Simulation summary

ordered W₀.₅Mo₀.₅S₂ in C2/m, No. 12, at 3 gigapascals by PBE+D3(BJ) -> first-shell W bond distance (max.) 2.396 angstrom, relative volume change -4.638 %